When rhombohedral AlNi₄Mg₃La₁₆ [R3m, #160] is calculated with r2SCAN, the avg. Bader charge (La) is 0.60 e, the avg. Bader charge (Mg) is -0.32 e, the avg. Bader charge (Ni) is -1.66 e and the avg. Bader charge (Al) is -2.03 e.